Ac$_{2}$O$_{3}$ (actinium oxide) (space group Pbcn) / DFT-r2SCAN / volume of the conventional unit cell 385.2 Å³ / number of formula units Z 4
Hf$_{2}$NbMn$_{3}$ (space group R-3m) / optPBE-vdW / unit-cell volume (hexagonal axes) 282.5 Å³ / number of atoms in the cell 18
InGaAs$_{2}$ (space group P3m1) / DFT-r2SCAN / cell volume V 204.8 Å³ / number of formula units Z 2
Cs$_{3}$Ag$_{2}$I (space group P4/mmm) / DFT (LDA) (remark: doubtful: it relaxed to a cell whose proportions differ from the given one's by over 8%) / unit-cell volume (6 atoms) 234.6 Å³
YRh$_{2}$B$_{2}$C (space group Fmmm) / DFT-PBEsol / cell volume V (Z = 4) 289.1 Å³
LiSr2Ge3 (space group Fmmm) / r²SCAN+rVV10 / volume of the conventional unit cell 1182 Å³ / number of formula units Z 8
MgZnSi2O6 (space group R3) / DFT-PBEsol / unit cell volume (hexagonal axes) 267.7 Å³ / number of atoms in the cell 30
Bi$_{2}$O$_{3}$ (bismuth oxide) (space group P-3m1) / DFT-r2SCAN / volume of the conventional unit cell (5 atoms) 76.60 Å³ / volume per atom 15.32 Å³
SnSi3O8 (space group C2/m) / rigid-ion Morse (force field) / conventional cell volume 220.1 Å³ / number of atoms in the cell 24
V$_{4}$GeSn$_{3}$ (space group Cm) / MACE-MPA-0 (machine-learned potential) / conventional cell volume 311.3 Å³ / number of atoms in the cell 16
Ba2BiTaO6 (space group P4/mmm) / DFT-r2SCAN / unit cell volume (10 atoms) 158.4 Å³ / volume per atom 15.84 Å³
IrCu$_{3}$Al$_{8}$ (space group C2) / SevenNet-0 (machine-learned potential) / cell volume V 362.9 Å³ / number of atoms in the cell 24
HfRuCuSi$_{2}$ (space group I-4m2) / TM / cell volume V (10 atoms) 143.4 Å³ / volume per atom 14.34 Å³
Ti$_{5}$Co (space group Cmcm) / DFT-r2SCAN / unit cell volume 381.6 Å³ / number of atoms in the cell 24
NiPtSi$_{4}$ (space group P4/mmm) / MACE-MPA-0 (machine-learned potential) / conventional cell volume 89.87 Å³ / number of atoms in the cell 6 / volume per atom 14.98 Å³
Ag (silver) (space group Fm-3m) / SevenNet-l3i5 (machine-learned potential) / cell volume (4 atoms) 72.28 Å³